{"formula": "tetragonal MnRhPt2", "sg": "P4/mmm, #123", "xc": "r2SCAN", "Im ε_inter at ħω = 3 eV": 17, "Im ε_inter at ħω = 5 eV": 5.2}
{"formula": "Fe2PtGa", "sg": "P4/mmm", "xc": "r²SCAN with spin–orbit coupling", "magnetization due to electron spin [T]": 1.23}
{"formula": "orthorhombic LaAgSn2", "sg": "Cmcm, #63", "xc": "r2SCAN", "tin 5s occupation number per atom": 1.4, "occupied Sn 5s band centre relative to EF [eV]": -7.72, "tin 5p occupation number per atom": 2.9, "occupied Sn 5p band centre relative to EF [eV]": -2.97}
{"formula": "hexagonal Ni2Sn", "sg": "P6_3/mmc, #194", "xc": "r2SCAN", "minimum Ni–Sn interatomic distance [angstrom]": 2.45, "smallest nickel–nickel separation d_min [angstrom]": 2.61}
{"formula": "monoclinic Ti2Ni2Cu3", "sg": "C2/m, #12", "xc": "r2SCAN", "average interband dielectric loss factor ε″ over the 800–2500 nm band": 26}
{"formula": "tetragonal Rb2UOCl5", "sg": "I4mm, #107", "xc": "r²SCAN+U shifted to the HSE06 gap", "long-wavelength refractive index": 1.68, "optical dielectric constant": 2.82, "index of refraction n for 589 nm light": 1.70, "long-wavelength Δn": 0.028, "birefringence Δn at 589 nm": 0.027, "Abbe number": 37}
{"formula": "monoclinic SrMg3Pt", "sg": "P2_1/m, #11", "xc": "r2SCAN", "density of states at the Fermi level with spin-orbit coupling [per eV per atom]": 0.42}
{"formula": "Mg2Ag7In2", "sg": "Imm2", "xc": "r2SCAN", "density of states at the Fermi energy [per eV per atom]": 0.27}
{"formula": "orthorhombic Rh2VGe", "sg": "Pmmn, #59", "xc": "r2SCAN", "density of states at the Fermi energy [per eV per atom]": 0.66}
{"formula": "monoclinic CuGaTeSe", "sg": "Cc, #9", "xc": "r²SCAN+rVV10", "hull distance [meV per atom]": 14, "E_coh [eV per atom]": 3.52, "ρ [g/cm3]": 5.85, "SOC-corrected formation energy [eV per atom]": -0.422}
{"formula": "monoclinic BaSrCa2Te4", "sg": "P2/m, #10", "xc": "r²SCAN+rVV10", "magnitude of the Sr quadrupole coupling constant [MHz]": 5.08, "highest zero-field quadrupole resonance frequency of the Sr nuclei [MHz]": 0.839}
{"formula": "monoclinic Pm2TbHoN4", "sg": "P2/m, #10", "xc": "r2SCAN", "remark": "4f levels left out", "hull distance [meV per atom]": 18, "ρ [g/cm3]": 8.91}
{"formula": "C", "sg": "Fd-3m", "case": "Be on C's site next to Si on C's site", "xc": "r2SCAN", "trap level Et − Ev (-1/0) [eV]": 3.26, "trap level Et − Ev (-2/-1) [eV]": 3.93}
{"formula": "ZnAl2O4 spinel", "case": "vacancy on the oxygen sublattice (VO)", "xc": "DD-RSH-CAM", "remark": "further charges may be stable", "free-to-bound emission linewidth at 300 K (hole capture in charge state +1) [eV]": 0.81}
{"formula": "NiAl2", "sg": "Fm-3m", "case": "(111) surface, no spin", "xc": "r2SCAN", "work function Φ [eV]": 4.16}
{"formula": "La4PtSi3", "sg": "Pmm2", "xc": "r2SCAN", "remark": "metallic, and in good metals electrons carry most of the heat", "K/μ": 2.51, "P-wave velocity VP [km/s]": 4.00, "transverse speed of sound [km/s]": 2.04, "average sound speed v_avg [km/s]": 2.29, "Debye temperature TD [K]": 230, "glass limit of κ_lat [W/mK]": 0.51}
{"formula": "orthorhombic HfNiSi", "sg": "Pnma, #62", "xc": "r²SCAN with spin–orbit coupling", "remark": "The undoped crystal's own electrons and holes change the coefficient by 10 μV/K or more up to 10²⁰ per cm³ at 300 K, up to 10²¹ at 600 K and up to 10²¹ at 900 K, and the second set's often at heavier doping and lower temperature too. Those values, of which some even have their sign reversed, hang on the overlap, and on giving electrons and holes the same relaxation time. HSE06 gives these bands no gap", "σc/τ (undoped, 300 K) [×10¹⁸ per Ω m s]": 22, "σc/τ (undoped, 600 K) [×10¹⁸ per Ω m s]": 28, "σc/τ (undoped, 900 K) [×10¹⁸ per Ω m s]": 38}
{"formula": "monoclinic Cs8HfMo6O24", "sg": "C2/m, #12", "xc": "r2SCAN", "surface V_O formation energy [eV]": 4.83}
{"formula": "monoclinic Fe3Pd2Pt2", "sg": "C2/m, #12", "xc": "r2SCAN", "bare plasma frequency ωpl [eV]": 4.77, "rms band velocity at the Fermi level [×10⁵ m/s]": 4.39, "ρλ [×10⁻¹⁶ Ω m²]": 12.7, "plasma frequency along the direction where it is lowest [eV]": 4.65, "largest principal plasma frequency [eV]": 4.89, "resistivity–mean free path product along the best axis [×10⁻¹⁶ Ω m²]": 10.8}
{"formula": "YCI", "sg": "C2/m", "xc": "r²SCAN+rVV10", "second-order elastic constant C46 [GPa]": -0.3}
{"formula": "NbW5", "sg": "Cmmm", "xc": "r2SCAN", "second-order elastic constant C11 [GPa]": 473, "second-order elastic constant C12 [GPa]": 186, "second-order elastic constant C13 [GPa]": 224, "second-order elastic constant C22 [GPa]": 507, "second-order elastic constant C23 [GPa]": 186, "second-order elastic constant C33 [GPa]": 473}
{"formula": "tetragonal AgCuHgSnSe4", "sg": "I-4, #82", "xc": "r²SCAN+rVV10", "electric field gradient (EFG) Vzz at silver nuclei [×10²¹ V/m²]": -4.02, "silver electric field gradient (EFG) asymmetry parameter": 0.00, "electric field gradient (EFG) Vzz at copper nuclei [×10²¹ V/m²]": 2.28, "copper electric field gradient (EFG) asymmetry parameter": 0.00, "magnitude of the Cu quadrupole coupling constant [MHz]": 12.1, "highest zero-field quadrupole resonance frequency of the Cu nuclei [MHz]": 6.06}
{"formula": "orthorhombic BaPdScS3", "sg": "Cmcm, #63", "xc": "r2SCAN", "B0 [GPa]": 64}
{"formula": "hexagonal Ba3NiSb2O9", "sg": "P6_3/mmc, #194", "xc": "r²SCAN+U", "shear modulus G [GPa]": 54.1, "Young's modulus (Y) [GPa]": 141, "Poisson ratio": 0.30, "ρ [g/cm3]": 6.66, "B [GPa]": 116, "A^U": 0.56, "observed": "Ba3NiSb2O9 (hexagonal elpasolite, P63mc): density 6.64 g/cm³"}
{"formula": "rhombohedral Sc2InS", "sg": "R3m, #160", "xc": "r2SCAN", "bare plasma frequency ωpl [eV]": 3.44, "rms band velocity at the Fermi level [×10⁵ m/s]": 4.56, "ρλ [×10⁻¹⁶ Ω m²]": 20.3, "plasma frequency along the direction where it is lowest [eV]": 2.31, "largest principal plasma frequency [eV]": 3.88, "resistivity–mean free path product along the best axis [×10⁻¹⁶ Ω m²]": 16.6}
{"formula": "tetragonal MgTi2In2", "sg": "P4/mbm, #127", "xc": "r2SCAN", "cell volume per atom [Å^3/atom]": 20.8}
{"formula": "monoclinic YAg3Ga3", "sg": "P2_1/m, #11", "xc": "r2SCAN", "electric field gradient (EFG) Vzz at yttrium nuclei [×10²¹ V/m²]": 2.02, "yttrium electric field gradient (EFG) asymmetry parameter": 0.39}
{"formula": "tetragonal Ti3S", "sg": "P4_2/n, #86", "xc": "r2SCAN", "ΔHf [eV per atom]": -0.92}
{"formula": "Co5Al4", "sg": "I4/mmm", "case": "-3% biaxial strain in the (001) plane", "xc": "PBEsol", "DOS near EF (about ±0.2 eV) [states/eV per atom]": 1.132, "spin polarization P close to the Fermi level [%]": -44.54, "maximum atom-resolved spin moment [μ_B]": 0.753, "E_MAE (easy axis > 0) [meV per atom]": -0.012, "magnetocrystalline anisotropy energy per unit volume (positive values favor an easy axis) [MJ/m³]": -0.173, "orbital moment m_orb of the most strongly magnetic element [μ_B]": 0.038}
{"formula": "Cs2VTe2Se", "sg": "C2/m", "xc": "r²SCAN+rVV10", "size of the spin moment per vanadium atom with spin-orbit interaction included [μ_B]": 0.52}
{"formula": "HfNI on In2Se3-tet", "xc": "r²SCAN+rVV10 with HSE06 band edges", "remark": "this method failed a lab check: barrier for holes", "valence band offset ΔEv (positive if lower in the top layer) [eV]": -0.248}
{"formula": "LiCo5S8", "sg": "F-43m", "xc": "r2SCAN", "bare plasma frequency ωpl [eV]": 1.57, "rms band velocity at the Fermi level [×10⁵ m/s]": 1.95, "ρλ [×10⁻¹⁶ Ω m²]": 42.3, "transport spin polarization Pt [%]": 98}